Calculations on PdCu4Zn4 in #139 with r2SCAN yield a shortest Cu–Cu bond length of 2.53 angstrom, a shortest Zn–Zn bond length of 2.57 angstrom and a nearest-neighbour Pd–Zn distance of 2.63 angstrom.
Calculations on ordered Mg0.125Cd0.875S0.5Se0.5 in #156 with r2SCAN yield a formation energy from the elements of -0.87 eV atom⁻¹.
Calculations on C16H17N3O2 in #2 with r2SCAN+rVV10 yield a nearest-neighbour H–N distance of 1.01 angstrom, a nearest-neighbour C–H distance of 1.08 angstrom, a nearest-neighbour C–O distance of 1.24 angstrom, a nearest-neighbour C–N distance of 1.33 angstrom and a shortest C–C bond length of 1.38 angstrom.
Calculations on Nb substituting for Zr in Zr3SiO8 in #121 (4d site at (0, 0.5, 0.25)) with DD-RSH-CAM yield a (+/0) level relative to the valence band maximum of 4.23 eV, a (+/0) level's depth below the conduction band minimum of 2.52 eV, a (0/−) level relative to the valence band maximum of 4.91 eV and a (0/−) level's depth below the conduction band minimum of 1.84 eV.
Calculations on Bi2SiS5 in #14 with r2SCAN+rVV10 yield a V/N of 26.5 Å³ per atom.
With r2SCAN, we obtain for LaAgAl6 in P4/mmm an electron-phonon resistivity at 300 K of 26.4 μΩ·cm.
With r2SCAN, we obtain for Hf2ZrC3 (10-10) in #164 (top layer C (out of HfC), then Hf (out of HfC) and ZrC) a surface relaxation Δz of the outer C atoms (relative to the slab center, outward positive) of -0.30 angstrom.
With r2SCAN, we obtain for Zr6InGa in Pm-3 a Zr 4d projected DOS at the Fermi level (states/eV per Zr atom) of 1.19, an In 5s projected DOS at the Fermi level (states/eV per In atom) of 0.032, an In 5p projected DOS at the Fermi level (states/eV per In atom) of 0.35, a Ga 4s projected DOS at the Fermi level (states/eV per Ga atom) of 0.034 and a Ga 4p projected DOS at the Fermi level (states/eV per Ga atom) of 0.33.
Calculations on LiTaIrIn in F-43m with r2SCAN yield a V/N of 15.8 Å³ per atom.
Calculations on K3TaO4 in #13 with r2SCAN+rVV10 yield a ρ_calc of 4.77 g/cm^3, a formation energy ΔE_cp relative to the most competing phases of 39 meV/atom and a cohesive energy per atom of 5.27 eV atom⁻¹.
With DD-RSH-CAM, we obtain for a native Hf interstitial in calcium hafnium sulfide in #62 (remark: further charges may be stable) a (+/0) level relative to the valence band maximum of 2.51 eV and a (+/0) level's depth below the conduction band minimum of 0.07 eV.
Calculations on Pb2B2O5 in #1 with r2SCAN yield an electron Fröhlich parameter α_e of 3.53, an electron polaron stabilization energy of 168 meV, a polaron mass for electrons of 2.7 m_0, a hole Fröhlich parameter α_h of 5.92 and an average ħω_LO of 46 meV.